Simulation summary

According to r2SCAN+rVV10, AlSn2Se5F (Cmmm, No. 65) has a unit cell volume (18 atoms) of 483.8 Å³.
At the r2SCAN+rVV10 level, FeCoRhSbAs4 (P21/c, No. 14) shows a unit cell volume of 565.1 Å³ and a number of formula units Z of 4.
According to rMS-RPBEl, CsKSe (R-3m, No. 166) has a unit cell volume (hexagonal axes, Z = 6) of 866.3 Å³ and a volume per atom of 48.13 Å³.
At the rev-vdW-DF2 level, Al3Mo2Cu (P4/mmm, No. 123) shows a unit cell volume (Z = 1) of 90.27 Å³ and a volume per atom of 15.05 Å³.
According to PET-OMAD-S (machine-learned potential), Ta3Cu2Al3 (P3m1) has a unit cell volume of 130.6 Å³ and a number of formula units Z of 1.
At the PET-OMAD-S (machine-learned potential) level, MgCd2Se3 (Immm) shows a unit cell volume (Z = 2) of 260.7 Å³.
According to r2SCAN, LiTaCoGa (F-43m, No. 216) has a unit cell volume of 202.3 Å³, a number of formula units Z of 4 and a volume per atom of 12.64 Å³.
According to r2SCAN, tetragonal BaTiO3 (P4mm) has a unit cell volume of 64.92 Å³ and a number of formula units Z of 1.
According to r2SCAN+rVV10, KCdInCl4 (P21/m) has a unit cell volume of 415.0 Å³, a number of atoms in the cell of 14 and a volume per atom of 29.64 Å³.
At the r2SCAN level, UHfNb2C4 (R3m, No. 160) shows a unit cell volume (hexagonal axes, 24 atoms) of 298.6 Å³.
At the SCAN level, TiGa2 (P6/mmm) shows a unit cell volume of 45.95 Å³ and a number of formula units Z of 1.
At the PBE level, Ba2NH (R-3m, No. 166) shows a unit cell volume (hexagonal axes) of 290.3 Å³, a number of atoms in the cell of 12 and a volume per atom of 24.19 Å³.